Simulation summary

[r2SCAN] Mg2AgGa3 [Fmmm]: Ag 4d orbital occupancy per atom = 9.8, occupied Ag 4d band centre relative to EF = -5.73 eV, Ga 4s orbital occupancy per atom = 1.3, occupied Ga 4s band centre relative to EF = -6.65 eV, Ga 4p orbital occupancy per atom = 2.7, occupied Ga 4p band centre relative to EF = -3.52 eV
[r²SCAN with HSE06 band edges] cubic indium zinc sulfide [Fd-3m, No. 227], substitutional Mg impurity at the In site (Mg_In), growth conditions giving the lowest defect formation energy (remark: further charges may be stable): formation energy in the +1 charge state with the Fermi level at the valence band maximum = 1.45 eV, formation energy in the 0 charge state with the Fermi level at the valence band maximum = 1.42 eV, formation energy in the -1 charge state with the Fermi level at the valence band maximum = 1.81 eV
[r2SCAN] AgBiCu2F8 [I422, No. 97]: pressure derivative of the band gap = -40.6 meV/GPa, calculated bandgap volume deformation potential αV = 3.13 eV, calculated change in the smallest direct energy gap per unit volumetric strain = 2.46 eV, logarithmic derivative of the magnetic moment with respect to volume = 0.12, bulk modulus of elasticity = 77.1 GPa
[r²SCAN+rVV10] CaSn4Te5 [Immm], at 300 K: κph ∥ a = 1.1 W/(m·K), b-axis lattice thermal conductivity = 1.8 W/(m·K), LTC along the c-axis = 0.88 W/(m·K)
[r2SCAN] ordered Ga0.5Al1.5O3 [P-1, No. 2], neutral Ga monovacancy (V_Ga), Ga-rich conditions: Δμ_tot = 3 μ_B
[r2SCAN] NpTa3O10 [Fddd, No. 70]: heat of formation = -3.2 eV/atom
[r2SCAN] Y2O2(O2) [C2/m, No. 12], (11-1)-oriented surface, O-terminated, with O and Y beneath: surface formation energy = 1.0 J/m2
[SevenNet-l3i5 (machine-learned potential)] MgCu2SnTe4 [Amm2]: heat of formation = -0.3 eV/atom